At the r2SCAN meta-GGA level, the (101) face of γ-CuTi-type AgTi (outermost layer Ti, subsurface Ag) shows a surface energy σ of 1.78 J/m2. According to r2SCAN meta-GGA, the (101̄1) face of GaHfPd₂ (#194) has a surface energy σ of 1.86 J/m2. At the r2SCAN meta-GGA level, the (110) face of BNi (#141) (outermost layer BNi, subsurface BNi) shows a surface energy σ of 1.61 J/m2. According to r2SCAN meta-GGA, the (112) face of Cu₄MnPd₃ (#25) has a surface energy σ of 1.52 J/m2. At the r2SCAN meta-GGA level, the (101̄0) face of HMo₄N₂ (#164) shows a surface energy σ of 2.82 J/m2. According to r2SCAN meta-GGA, the (101) surface of Y5MgCu4 (P4/mmm) (ending in Cu over Y and Cu) has a surface energy σ of 1.40 J/m2. At the r2SCAN meta-GGA level, the (101̄2) face of AlO₄P (#181) shows a surface energy σ of 1.22 J/m2. According to DFT (PBEsol), the (010) face of Ga₂PdY (#63) (10.0 Å slab) has a surface energy σ of 1.29 J/m2. At the r²SCAN+U level, the (010) face of BaCr₂O₁₄P₄ (#2) (outermost layer half a layer of Ba, subsurface O) shows a surface energy σ of 0.90 J/m2. At the r2SCAN meta-GGA level, the (101̄3) face of AsBrI₆Mg₂ (#147) shows a surface energy σ of 0.06 J/m2. At the r2SCAN meta-GGA level, the (100) face of Ni₂Si₂Y₃ (#57) shows a surface energy σ of 1.35 J/m2. According to r2SCAN meta-GGA, the (11-23) surface of AlCrO3 (R3c) (remark: may be polar) has a surface energy σ of 2.09 J/m2.